Calculated properties

crystal; symmetry; functional; atomic volume [Å^3/atom]
Pd2 Sc1 Y3; Immm; r²SCAN; 24.7
Ga1 Ir1 Mg1 Ti1; F-43m; SCAN; 14.6